First-principles data

formula; space group; functional; ΔHf [eV/atom]
Cu7 Nb1; Fm-3m, no. 225; DFT (PBEsol); 0.2